Simulation summary

When PtNiGeSi (Pmn2₁) is calculated with DFT (PBEsol), the cell volume (8 atoms) is 113.2 Å³.
When elemental antimony (Sb) (I4₁/amd) is calculated with DFT (PBE), the cell volume is 120.8 Å³ and the number of atoms in the cell is 4.